Calculated properties

## I-42d CuInS2(110) on P63/m Si3N4(10-10)
r2SCAN+rVV10 results
work of interfacial separation: 1.24 J/m^2
shortest interatomic distance across the interface: 1.92 Å
interface dipole Δ: -0.00705 eV

## hafnium copper carbide Hf3CuC [Cmcm, orthorhombic]
DFT (r2SCAN) results
real part of the dielectric function at 633 nm: -4.3
imaginary relative permittivity (2nk) at 633 nm: 17

## K3Nd2AcTe6 [C2/m]
r2SCAN+rVV10 results
hole effective mass along a: 0.50 m_e
m_h* along b: 0.50 m_e
out-of-plane hole effective mass (⊥ ab): 2.1 m_e

## yttrium scandium indium nitride YSc2InN4 [I-4m2, tetragonal], -2.4% (001) biaxial strain
DFT (r2SCAN) results
strain energy E_s: 18.85 meV per atom
mean in-plane stress σ_∥ (positive = tensile): -10.24 GPa

## orthorhombic tungsten monophosphide
DFT (r2SCAN) results
interband ε_2 averaged over 800–2500 nm: 33

## cadmium zinc sulfide CdZn3S4 [Amm2, orthorhombic], -0.8% (001) biaxial strain
PET-MAD-S 1.6 (machine-learned potential) results
cell volume per atom: 20.8 Å³/atom

## Bi2WO4(TeO3)2 [C2/c, monoclinic], n-type conduction
r2SCAN+SOC results
largest ratio of power factor to scattering time at 300 K: 8.5 ×10¹⁰ W/(m K² s)
largest ratio of power factor to scattering time at 600 K: 12 ×10¹⁰ W/(m K² s)
largest ratio of power factor to scattering time at 900 K: 12 ×10¹⁰ W/(m K² s)

## nickel rhodium fluoride NiRhF6 [R-3, rhombohedral], (0001) facet, top layer a half layer of Ni, then 3 F, from the bulk band edges
DFT (r2SCAN) results
valence band maximum below the vacuum level: 8.65 eV

## SrCeAsP [R3m, rhombohedral]
r2SCAN+rVV10 results
hole effective mass in the ab plane: 1.1 m_e
effective mass of holes in the c direction: 1.6 m_e

## intermetallic BaPd6Ag6 [Immm, orthorhombic]
DFT (r2SCAN) results
E_f: -0.20 eV per atom

## intermetallic LaPtIn [P-62m, hexagonal], (0001) facet, top layer Pt2In3, then La3Pt and, on the other side, top layer La3Pt, then Pt2In3
DFT (r2SCAN) results
mean specific surface energy: 1.24 J/m^2
mean tensile surface stress τ (in-plane average): 0.9 N/m

## C2/c Ta2O5(111) on Im-3m Fe(110)
r2SCAN+rVV10 results
remark: an idealized interface; this method failed its lab check
relaxed-ion inverse interface capacitance: -0.9 m²/F
relaxed-ion EOT penalty: -0.3 Å

## lead erbium indium chloride PbErInCl6 [P-31c, trigonal]
r2SCAN+rVV10 results
electron effective mass: 1.40 m_e

## intermetallic YCoZnAl2 [I4mm, tetragonal]
MACE-MPA-0 (machine-learned potential) results
remark: doubtful: it relaxed to a cell whose proportions differ from the given one's by over 8%
minimum optical phonon frequency ω_min at the Γ point (imaginary modes negative): 111.8 cm-1

## InSiSe3 [P-31m, trigonal], V_In, growth conditions most conducive to defect formation
r2SCAN+rVV10 with HSE06 band edges results
remark: further charges may be stable
energy of formation for net charge +3 with the electron chemical potential at the VBM: 1.67 eV
energy of formation for net charge +1 with the electron chemical potential at the VBM: 2.37 eV
energy of formation for net charge -1 with the electron chemical potential at the VBM: 3.77 eV
energy of formation for net charge -2 with the electron chemical potential at the VBM: 4.51 eV
energy of formation for net charge -3 with the electron chemical potential at the VBM: 5.84 eV

## La3Pd2Si2N3 [I4/mmm, tetragonal]
DFT (r2SCAN) results
electric field gradient V_zz at Si: -3.47 ×10²¹ V/m²
silicon electric field gradient (EFG) asymmetry parameter: 0.00